First-principles data

tetragonal AlGaRu$_{2}$ in P4/mmm by revTPSS => mean density of states in a window of roughly ±0.2 eV centred on E$_{F}$ 0.820 states/eV per atom, average band velocity magnitude at E$_{F}$ 4.510 10⁵ m/s
tetragonal Ga$_{3}$Sc$_{2}$La in P4/mmm by GGA-PBEsol => mean density of states in a window of roughly ±0.2 eV centred on E$_{F}$ 0.500 states/eV per atom, G$_{H}$ 37.80 GPa, VRH-averaged elastic modulus E 97.07 GPa, elastic stiffness constant C$_{11}$ 92.70 GPa, elastic stiffness constant C$_{12}$ 67.30 GPa, elastic stiffness constant C$_{13}$ 61.17 GPa
trigonal SiGe$_{4}$C in P3m1, P = 1.5 GPa by AM05+SOC => mean density of states in a window of roughly ±0.2 eV centred on E$_{F}$ 0.084 states/eV per atom
NaCl-type AmP, (001) face, 14.0 Å slab by MS-B86bl => mean density of states in a window of roughly ±0.2 eV centred on E$_{F}$ 1.609 states/eV per atom, spin polarization around the Fermi energy 99.95 %, largest local spin magnetic moment μ$_{spin}$ 6.213 μB